DFT results

We ran PBE+D3(BJ) on WO2 (P63/mmc) and found that its cell volume V is 69.64 Å³, its number of formula units Z is 2 and its volume per atom is 11.61 Å³.
We ran r2SCAN+rVV10 on CaSc2O4 (Fd-3m) and found that its cell volume (Z = 8) is 739.2 Å³.
We ran SevenNet-l3i5 (machine-learned potential) on Ir3Ge (Pm-3m) and found that its unit-cell volume is 58.58 Å³, its number of formula units Z is 1 and its volume per atom is 14.64 Å³.
We ran PBE on Fe2Ni (Fmmm) and found that its unit cell volume is 137.2 Å³ and its number of formula units Z is 4.
When NbCrGe (P3m1) is calculated with LDA, the cell volume (Z = 1) is 44.96 Å³ and the volume per atom is 14.99 Å³.
When Al3GaPNAs2 (Amm2) is calculated with HISS, the cell volume V is 297.4 Å³ and the number of formula units Z is 2.
We ran PBEsol on Hf2N (P42/mnm) and found that its volume of the conventional unit cell is 90.43 Å³ and its number of formula units Z is 2.
We ran r²SCAN on SiTe (Cmc21) and found that its unit cell volume (Z = 4) is 239.8 Å³.
We ran HSE06 on Au3Zn2Al (Cmmm) and found that its cell volume V is 191.5 Å³ and its number of formula units Z is 2.
When RbBaPdTaO6 (F-43m) is calculated with r2SCAN+rVV10, the unit-cell volume (Z = 4) is 514.8 Å³.
When V4CrRu5 (P4/mmm) is calculated with r²SCAN, the conventional cell volume (Z = 1) is 135.6 Å³ and the volume per atom is 13.56 Å³.
We ran optPBE-vdW on Ca3GdNP2 (Immm) and found that its unit cell volume (Z = 2) is 318.5 Å³.
We ran r²SCAN on half-Heusler NbIrGe and found that its cell volume V (12 atoms) is 214.6 Å³.
We ran r2SCAN+rVV10 on Ba4SnAs4 (P42/nmc) and found that its volume of the conventional unit cell (18 atoms) is 629.6 Å³.
We ran PBEsol on MgV2Rh3 (P4/mmm) and found that its volume of the conventional unit cell (Z = 1) is 82.71 Å³.
We ran PBEsol on VMoCSi (P3m1) and found that its unit cell volume is 46.79 Å³, its number of formula units Z is 1 and its volume per atom is 11.70 Å³.
We ran PBE on Ta (Im-3m) and found that its volume of the conventional unit cell is 36.60 Å³ and its number of atoms in the cell is 2.
When ZrTaAl (Imma) is calculated with rMS-RPBEl, the volume of the unit cell is 230.1 Å³, the number of formula units Z is 4 and the volume per atom is 19.17 Å³.
When Lu2SnO4 (Pmmn) is calculated with r2SCAN+rVV10, the volume of the conventional unit cell is 211.4 Å³ and the number of atoms in the cell is 14.
When LiCaLuMg3N4 (P1) is calculated with r²SCAN, the unit cell volume is 245.4 Å³ and the number of atoms in the cell is 20.
We ran r²SCAN on YGe (Pnma) and found that its unit-cell volume is 181.6 Å³, its number of atoms in the cell is 8 and its volume per atom is 22.70 Å³.
When Sc2MnNi2Ga (P-3m1) is calculated with r²SCAN, the unit cell volume is 270.7 Å³, the number of atoms in the cell is 18 and the volume per atom is 15.04 Å³.
When Zr5Si3O (P63/mcm) is calculated with r²SCAN, the unit-cell volume is 303.1 Å³, the number of formula units Z is 2 and the volume per atom is 16.84 Å³.
We ran SevenNet-0 (machine-learned potential) on FeIr7 (Fm-3m) and found that its unit cell volume is 456.7 Å³ and its number of formula units Z is 4.